First-principles data

Within DFT-r2SCAN, Ba$_{2}$O(SO$_{4}$) (I4/mcm) is found to have a unit cell volume of 601.0 Å³, a number of atoms in the cell of 32 and a volume per atom of 18.78 Å³. Within PBEsol+SOC, cubic Laves phase LuAl2 (Fd-3m) is found to have a volume of the unit cell (24 atoms) of 451.7 Å³. Ta$_{2}$RuCu (Cmmm) was studied in DFT-PBEsol, where its unit cell volume (8 atoms) equals 120.4 Å³ and its volume per atom equals 15.05 Å³. Within MACE-MPA-0 (machine-learned potential), AuAg (P2$_{1}$/m) is found to have a cell volume (4 atoms) of 72.02 Å³. Cd$_{5}$SSe$_{3}$Te (R3m) was studied in DFT-r2SCAN, where its unit cell volume (hexagonal axes) equals 879.6 Å³ and its number of formula units Z equals 3. Within DFT-PBEsol, Ba$_{2}$RuCoO$_{6}$ (Fm$\bar{3}$m) is found to have a unit cell volume of 497.6 Å³, a number of atoms in the cell of 40 and a volume per atom of 12.44 Å³. Gd3BiO3 (C2/m) was studied in DFT-r2SCAN, where its cell volume (28 atoms) equals 549.6 Å³. Within MACE-MPA-0 (machine-learned potential), TiAuGa$_{2}$ (P4/mmm) is found to have a unit cell volume of 64.33 Å³, a number of formula units Z of 1 and a volume per atom of 16.08 Å³. Within DFT-PBEsol, Ga4Al3NAs6 (R3m) is found to have a volume of the conventional unit cell (hexagonal axes, Z = 3) of 880.1 Å³. PbIn$_{2}$O$_{4}$ (Fd$\bar{3}$m) was studied in DFT-PBEsol, where its unit cell volume equals 846.4 Å³ and its number of formula units Z equals 8. PdCu$_{4}$In$_{3}$ (P3m1) was studied in PET-OMat-S (machine-learned potential), where its volume of the unit cell (Z = 1) equals 138.5 Å³ and its volume per atom equals 17.31 Å³. LaLiTi2O6 (P4/mmm) was studied in DFT-PBE, where its volume of the unit cell (Z = 1) equals 118.2 Å³ and its volume per atom equals 11.82 Å³. Within vdW-DF-cx, P (R$\bar{3}$m) is found to have a cell volume V (hexagonal axes, 24 atoms) of 563.6 Å³. BaAlO(BO$_{3}$) (P3) was studied in DFT-PBEsol, where its unit cell volume (Z = 1) equals 96.74 Å³ and its volume per atom equals 13.82 Å³. Within DFT-HSE06, BaMnSO (P21/m) is found to have a conventional cell volume (8 atoms) of 163.1 Å³. B1 LaAs was studied in DFT-PBEsol, where its unit cell volume equals 228.1 Å³ and its number of atoms in the cell equals 8. AuAgCd$_{2}$ (Fm$\bar{3}$m) was studied in DFT-PBEsol, where its volume of the unit cell (Z = 4) equals 291.2 Å³. Within DFT-r2SCAN, Ti$_{4}$B$_{2}$N (P$\bar{3}$m1) is found to have a unit cell volume (Z = 1) of 81.76 Å³. Within SevenNet-l3i5 (machine-learned potential), FeB$_{2}$ (P6/mmm) is found to have a unit cell volume (Z = 1) of 21.75 Å³ and a volume per atom of 7.249 Å³. Hf$_{2}$Zr$_{2}$TiS$_{10}$ (R$\bar{3}$m) was studied in DFT-PBEsol, where its volume of the unit cell (hexagonal axes) equals 804.6 Å³, its number of formula units Z equals 3 and its volume per atom equals 17.88 Å³. Sr$_{2}$PdAuN (P4/mmm) was studied in DFT-PBEsol, where its unit cell volume (5 atoms) equals 108.1 Å³. Er$_{3}$Fe$_{2}$Ge$_{3}$ (Cmcm) was studied in DFT-PBE, where its unit-cell volume (32 atoms) equals 605.1 Å³. Within optB88-vdW, RuPI (P$\bar{6}$m2) is found to have a unit-cell volume of 135.7 Å³ and a number of atoms in the cell of 6. LaHfPd$_{2}$ (P4/mmm) was studied in MACE-MPA-0 (machine-learned potential), where its unit cell volume equals 85.81 Å³, its number of atoms in the cell equals 4 and its volume per atom equals 21.45 Å³. Lu$_{2}$CdSe$_{4}$ (Fd$\bar{3}$m) was studied in DFT-r2SCAN, where its unit cell volume (56 atoms) equals 1548 Å³. AgHSe (Cc) was studied in DFT-r2SCAN (remark: doubtful: it relaxed to a cell whose proportions differ from the given one's by over 8%), where its unit cell volume (Z = 4) equals 240.1 Å³. Within r²SCAN+rVV10, LaBi$_{3}$Se$_{6}$ (P2$_{1}$/m) is found to have a volume of the unit cell of 558.0 Å³ and a number of atoms in the cell of 20. RbLiMoCl6 (C2) was studied in r²SCAN+U+rVV10, where its volume of the unit cell (18 atoms) equals 511.2 Å³. LaRh$_{2}$Si$_{2}$N (I4/mmm) was studied in DFT (LDA), where its cell volume V equals 183.7 Å³, its number of atoms in the cell equals 12 and its volume per atom equals 15.31 Å³. Within DFT-PBEsol, AlSb is found to have a unit cell volume (8 atoms) of 233.4 Å³. CdAt2 (P-3m1) was studied in HSE06+D3, where its volume of the conventional unit cell (3 atoms) equals 118.7 Å³. Within rVV10, GeAsSe (Pnna) is found to have a volume of the conventional unit cell of 639.9 Å³, a number of atoms in the cell of 24 and a volume per atom of 26.66 Å³.